DFT results

We ran r2SCAN+rVV10 on CsRbIn<sub>2</sub>Br<sub>6</sub> (space group Cm, no. 8) (remark: doubtful: it includes the strain energy of another functional's geometry) and found that its energy of mixing from CsInBr3 and RbInBr3 in the Imm2 structure is 0.878 meV/atom.